compound, space group, system, method, remark, result
P43212 ZnP2(001) on Fm-3m CdO(100), -, -, r2SCAN+rVV10 with HSE06 band edges, -, band offset VBM(film) − VBM(substrate) 0.99 eV; band offset CBM(film) − CBM(substrate) 2.24 eV
Al2S3, I41/amd, "interstitial Al, in the growth that favours it most", r2SCAN with HSE06 band edges, further charges may be stable, "formation energy (charge +3, Fermi level at VBM) -4.95 eV; formation energy (charge +2, Fermi level at VBM) -2.38 eV; formation energy (charge +1, Fermi level at VBM) -0.87 eV"
monoclinic Ba3GaN3, "P21/c, #14", -, r2SCAN+rVV10, -, formation energy per atom -0.74 eV atom⁻¹
triclinic YbNbSiO5, "P-1, #2", -, r2SCAN, -, theoretical density 6.30 g cm⁻³; crystal binding energy relative to isolated atoms 6.47 eV atom⁻¹; density of states at the Fermi level 0.496 per eV per atom